DFT results

[DFT (PBE)] LaYSc2O6 [Pmc2_1, No. 26]: volume of the unit cell = 260.2 Å³, number of formula units Z = 2
[r²SCANh] NaCu2PSe2S2 [Fmm2, No. 42]: unit-cell volume = 651.6 Å³, number of atoms in the cell = 32
[DFT (r2SCAN)] Lu2In4O9 [P6_3cm, No. 185]: unit-cell volume = 404.4 Å³, number of atoms in the cell = 30
[r²SCAN+rVV10] KCuZrTe2Se [Cmcm, No. 63]: unit-cell volume (24 atoms) = 640.8 Å³, volume per atom = 26.70 Å³
[r²SCAN+U] Sr3Ni2O6 [R-3c]: volume of the unit cell (hexagonal axes, Z = 6) = 839.5 Å³, volume per atom = 12.72 Å³
[PET-OMat-S+D3(BJ) (machine-learned potential)] RhAsP [P2_1, No. 4]: conventional cell volume = 191.8 Å³, number of formula units Z = 4, volume per atom = 15.99 Å³
[r²SCAN-L] VNb2TaC4 [Pmmm, No. 47]: unit-cell volume (8 atoms) = 86.25 Å³
[DFT (r2SCAN)] Sc3WC4 [I4/mmm, No. 139]: unit-cell volume = 186.4 Å³, number of atoms in the cell = 16
[DFT (r2SCAN)] LaPtPdIn2 [P4/nmm, No. 129] (remark: doubtful: it relaxed to a cell whose proportions differ from the given one's by over 8%): cell volume (10 atoms) = 228.7 Å³, volume per atom = 22.87 Å³
[r²SCAN+rVV10] Cs2MnF8 [Pnma, No. 62]: cell volume V = 729.1 Å³, number of atoms in the cell = 44
[DFT (r2SCAN)] LuSbO4 [P2/c, No. 13]: unit cell volume = 149.8 Å³, number of formula units Z = 2
[DFT (PBEsol)] GaAl5 [C2/m]: cell volume (12 atoms) = 197.3 Å³
[PET-MAD-S 1.6 (machine-learned potential)] Ti3S [Cmcm]: volume of the unit cell = 241.1 Å³, number of formula units Z = 4
[DFT (PBEsol)] Mg2Cd3S4Se [Imm2]: volume of the unit cell = 387.3 Å³, number of formula units Z = 2
[DFT (r2SCAN)] Ta2Nb2Pd [Fmmm, No. 69]: volume of the conventional unit cell = 346.6 Å³, number of atoms in the cell = 20
[DFT (PBEsol)] Li2SiN2 [I4/mmm, No. 139]: unit-cell volume = 136.4 Å³, number of formula units Z = 2, volume per atom = 13.64 Å³
[DFT (r2SCAN)] Ba2NbO4 [I4/mmm, No. 139]: unit-cell volume = 225.5 Å³, number of formula units Z = 2
[PET-OMat-S (machine-learned potential)] HfMn6Ge6 [P6/mmm, No. 191]: unit-cell volume = 183.9 Å³, number of formula units Z = 1
[hybrid DFT (HSE06)] RbKNaAs [P6_3mc, No. 186]: unit cell volume (8 atoms) = 276.5 Å³, volume per atom = 34.57 Å³
[r²SCAN+U] Ca2FeO4 [Cmce, No. 64]: volume of the conventional unit cell (28 atoms) = 334.0 Å³
[r²SCAN+rVV10] molybdenum(VI) sulfide [P-1, No. 2]: cell volume (Z = 16) = 1325 Å³
[DFT-LDA] NaAlSe2 [R3m, No. 160]: volume of the conventional unit cell (hexagonal axes, 12 atoms) = 243.7 Å³
[vdW-DF] FeV2TeS5 [Cm, No. 8]: unit cell volume = 379.5 Å³, number of formula units Z = 2
[DFT (PBEsol)] ordered PbS0.25Se0.5Te0.25 [R3m, No. 160]: volume of the conventional unit cell (hexagonal axes) = 692.5 Å³, number of atoms in the cell = 24